{"formula": "Rb6US6", "sg": "R-3", "xc": "r2SCAN+rVV10", "n-type DOS effective mass [m_e]": 30, "effective density of states in the conduction band at 300 K [per cm³]": 4.1e+21, "energy difference between the first and second conduction bands [eV]": 0.34, "hole mass [m_e]": 3.8, "DOS effective mass m*_DOS (holes) [m_e]": 9.4, "valence-band effective DOS at 300 K [per cm³]": 7.3e+20}
{"formula": "cubic Ba₄CePu₃O₁₂", "sg": "Im3̄m", "xc": "r²SCAN", "n-type DOS effective mass [m_e]": 18, "effective density of states in the conduction band at 300 K [per cm³]": 2e+21, "spacing of the two lowest conduction bands in the spin channel of the CBM [eV]": 0.03, "DOS effective mass m*_DOS (holes) [m_e]": 46, "valence-band effective DOS at 300 K [per cm³]": 7.8e+21, "splitting between the top valence band and the next same-spin band [eV]": 0.00}
{"formula": "monoclinic Rb₃YAc₂O₆", "sg": "C2/m", "xc": "r²SCAN", "n-type DOS effective mass [m_e]": 0.47, "effective density of states in the conduction band at 300 K [per cm³]": 8.2e+18, "energy difference between the first and second conduction bands [eV]": 1.08, "hole mass [m_e]": 3.2, "DOS effective mass m*_DOS (holes) [m_e]": 11, "valence-band effective DOS at 300 K [per cm³]": 9.1e+20}
{"formula": "orthorhombic V₂SiO₄", "sg": "Pnma", "xc": "r2SCAN+U", "n-type DOS effective mass [m_e]": 0.50, "effective density of states in the conduction band at 300 K [per cm³]": 8.8e+18, "spacing of the two lowest conduction bands in the spin channel of the CBM [eV]": 0.95, "hole mass [m_e]": 12, "DOS effective mass m*_DOS (holes) [m_e]": 8.8, "valence-band effective DOS at 300 K [per cm³]": 6.5e+20}
{"formula": "La2Si3O9", "sg": "C2/m", "xc": "r²SCAN", "n-type DOS effective mass [m_e]": 8.3, "effective density of states in the conduction band at 300 K [per cm³]": 6e+20, "energy difference between the first and second conduction bands [eV]": 0.05, "hole mass [m_e]": 4.4, "DOS effective mass m*_DOS (holes) [m_e]": 6.6, "valence-band effective DOS at 300 K [per cm³]": 4.3e+20}
{"formula": "cubic TiRuAl₂", "sg": "F4̄3m", "xc": "r²SCAN", "n-type DOS effective mass [m_e]": 1.4, "effective density of states in the conduction band at 300 K [per cm³]": 4.3e+19, "energy difference between the first and second conduction bands [eV]": 0.69, "hole mass [m_e]": 0.71, "DOS effective mass m*_DOS (holes) [m_e]": 2.9, "valence-band effective DOS at 300 K [per cm³]": 1.2e+20}
{"formula": "monoclinic ordered SrI₁.₅Cl₀.₅", "sg": "C2/m", "xc": "r2SCAN+rVV10", "n-type DOS effective mass [m_e]": 1.3, "effective density of states in the conduction band at 300 K [per cm³]": 3.7e+19, "energy difference between the first and second conduction bands [eV]": 0.51, "hole mass [m_e]": 2.2, "DOS effective mass m*_DOS (holes) [m_e]": 2.5, "valence-band effective DOS at 300 K [per cm³]": 1e+20}
{"formula": "triclinic Li₂SrIrF₈", "sg": "P1̄", "xc": "r²SCAN", "n-type DOS effective mass [m_e]": 26, "effective density of states in the conduction band at 300 K [per cm³]": 3.3e+21, "spacing of the two lowest conduction bands in the spin channel of the CBM [eV]": 2.12, "hole mass [m_e]": 39, "DOS effective mass m*_DOS (holes) [m_e]": 19, "valence-band effective DOS at 300 K [per cm³]": 2.1e+21}
{"formula": "trigonal Rb₂LiAlH₆", "sg": "P3̄m1", "xc": "r²SCAN", "n-type DOS effective mass [m_e]": 0.46, "effective density of states in the conduction band at 300 K [per cm³]": 7.7e+18, "energy difference between the first and second conduction bands [eV]": 1.87, "hole mass [m_e]": 1.2, "DOS effective mass m*_DOS (holes) [m_e]": 3.1, "valence-band effective DOS at 300 K [per cm³]": 1.3e+20}
{"formula": "Dy2SnS5", "sg": "Pbam", "xc": "r²SCAN", "n-type DOS effective mass [m_e]": 0.27, "effective density of states in the conduction band at 300 K [per cm³]": 3.5e+18, "energy difference between the first and second conduction bands [eV]": 1.09, "hole mass [m_e]": 1.0, "DOS effective mass m*_DOS (holes) [m_e]": 1.7, "valence-band effective DOS at 300 K [per cm³]": 5.5e+19}
{"formula": "monoclinic Bi₃CuS₅", "sg": "C2/m", "xc": "r²SCAN", "n-type DOS effective mass [m_e]": 0.43, "effective density of states in the conduction band at 300 K [per cm³]": 7.2e+18, "energy difference between the first and second conduction bands [eV]": 0.23, "hole mass [m_e]": 0.95, "DOS effective mass m*_DOS (holes) [m_e]": 1.2, "valence-band effective DOS at 300 K [per cm³]": 3.4e+19}
{"formula": "monoclinic BaTi₈O₁₆", "sg": "C2/c", "xc": "r2SCAN+U", "n-type DOS effective mass [m_e]": 9.4, "effective density of states in the conduction band at 300 K [per cm³]": 7.2e+20, "spacing of the two lowest conduction bands in the spin channel of the CBM [eV]": 0.00, "DOS effective mass m*_DOS (holes) [m_e]": 20, "valence-band effective DOS at 300 K [per cm³]": 2.3e+21, "splitting between the top valence band and the next same-spin band [eV]": 0.00}
{"formula": "rhombohedral KPt₂Te₃", "sg": "R3̄m", "xc": "r2SCAN+rVV10", "n-type DOS effective mass [m_e]": 0.55, "effective density of states in the conduction band at 300 K [per cm³]": 1e+19, "energy difference between the first and second conduction bands [eV]": 0.23, "hole mass [m_e]": 0.55, "DOS effective mass m*_DOS (holes) [m_e]": 2.4, "valence-band effective DOS at 300 K [per cm³]": 9.4e+19}
{"formula": "trigonal Y₃SeBr₄Cl₃", "sg": "P3m1", "xc": "r2SCAN+rVV10", "n-type DOS effective mass [m_e]": 2.4, "effective density of states in the conduction band at 300 K [per cm³]": 9.5e+19, "energy difference between the first and second conduction bands [eV]": 0.00, "hole mass [m_e]": 6.0, "DOS effective mass m*_DOS (holes) [m_e]": 7.9, "valence-band effective DOS at 300 K [per cm³]": 5.6e+20}
{"formula": "orthorhombic Mg₁₄FeAlO₁₆", "sg": "Pmmm", "xc": "r2SCAN+U", "n-type DOS effective mass [m_e]": 0.37, "effective density of states in the conduction band at 300 K [per cm³]": 5.7e+18, "spacing of the two lowest conduction bands in the spin channel of the CBM [eV]": 2.33, "hole mass [m_e]": 6.0, "DOS effective mass m*_DOS (holes) [m_e]": 8.5, "valence-band effective DOS at 300 K [per cm³]": 6.2e+20}
{"formula": "tetragonal Fe(SeO₄)Cl", "sg": "P4/nmm", "xc": "r2SCAN+U", "n-type DOS effective mass [m_e]": 13, "effective density of states in the conduction band at 300 K [per cm³]": 1.2e+21, "spacing of the two lowest conduction bands in the spin channel of the CBM [eV]": 0.00, "hole mass [m_e]": 3.7, "DOS effective mass m*_DOS (holes) [m_e]": 7.3, "valence-band effective DOS at 300 K [per cm³]": 5e+20}